Computed values

1. ZrPd14Au in P4/mmm, neutral C interstitial, 32-atom cell, from the pure elements: HSE06 (remark: doubtful: it includes the strain energy of another functional's geometry) formation energy 0.17 eV
2. La₈SiBi₅ in I4̄, neutral He in an interstitial position, 28-atom supercell, elemental reference states: r2SCAN formation energy 0.93 eV
3. yttrium silver germanide (Y₂AgGe₂) in P4/mbm, neutral N in an interstitial position, 30-atom supercell, elemental reference states: PBEsol formation energy -1.19 eV
4. V3Mo4 in R-3, neutral V vacancy, 28-atom cell, Mo-rich: r²SCAN+SOC formation energy 3.49 eV
5. iridium silicide (Ir₃Si₇) in Im3̄m, neutral Ir monovacancy, Ir-rich limit, 40-atom supercell: HSE06 (remark: doubtful: it includes the strain energy of another functional's geometry) formation energy 6.07 eV
6. Ba5Sr4Ca4 in P-1, neutral Ba vacancy (site 1 of 3), 26-atom cell, from the pure elements: r2SCAN formation energy 1.03 eV
7. FeNi2 in P-62m, neutral H interstitial, 27-atom cell, Fe-rich: r2SCAN formation energy 0.17 eV
8. calcium platinum arsenide (CaPtAs) in I4₁md, neutral Ca monovacancy, lattice site 4a (0 0 0.17), μ_Ca at the Ca-rich limit: r2SCAN formation energy 4.17 eV